Simulation summary

## Si7C [#38]
GFN1-xTB (tight binding) results
unit-cell volume (Z = 2): 305.3 Å³

## Kr [#194]
rVV10 results
volume of the unit cell: 84.47 Å³
number of atoms in the cell: 2

## Nb3TiTe3I5 [#8]
r2SCAN+rVV10 results
conventional cell volume (Z = 2): 720.2 Å³

## Cs2Ge2Cl3Br3 [P-4m2]
PET-OMAD-S (machine-learned potential) results
cell volume V: 305.7 Å³
number of formula units Z: 1

## RbVN2 [Fd-3m]
SCAN results
unit cell volume: 561.8 Å³
number of atoms in the cell: 32
volume per atom: 17.55 Å³

## half-Heusler BiCoZr
LDA results
unit-cell volume (12 atoms): 224.6 Å³

## AlSc9 [#187]
r²SCAN results
volume of the conventional unit cell: 241.8 Å³
number of formula units Z: 1

## BeHgO2 [#1]
r2SCAN+rVV10 results
cell volume V: 561.6 Å³
number of formula units Z: 12

## HoPt2 [Fd-3m]
B3LYP results
unit cell volume: 459.6 Å³
number of atoms in the cell: 24
volume per atom: 19.15 Å³

## Au5Ta [#123]
PBEsol results
cell volume: 103.4 Å³
number of atoms in the cell: 6
volume per atom: 17.23 Å³

## Mo4Ti3 [#166]
r²SCAN results
unit cell volume (hexagonal axes): 331.9 Å³
number of atoms in the cell: 21

## HgCdBeTe3 [#8]
PBEsol results
unit-cell volume (12 atoms): 355.4 Å³

## TaCu3S2Te2 [#35]
PET-OMAD-S (machine-learned potential) results
unit cell volume (Z = 2): 361.0 Å³

## WC-type HfN
PBEsol results
unit-cell volume (2 atoms): 23.44 Å³

## Cu2BeGeS4 [I-4]
HSE06 results
cell volume V (Z = 2): 277.4 Å³
volume per atom: 17.34 Å³

## Bi2CuAg5 [#25]
PET-MAD-S 1.6 (machine-learned potential) results
cell volume: 159.2 Å³
number of atoms in the cell: 8